Calculated properties

Zr3Ru3Ge2Si (P-62m, #189) was studied in r²SCAN, where its EFG Vzz (Zr) equals -2.38 ×10²¹ V/m², its Zr-site field-gradient asymmetry parameter equals 0.15, its Zr quadrupolar coupling magnitude equals 10.1 MHz, its highest NQR transition frequency for Zr equals 3.02 MHz, its EFG Vzz (Ru) equals 2.01 ×10²¹ V/m² and its Ru-site field-gradient asymmetry parameter equals 0.51.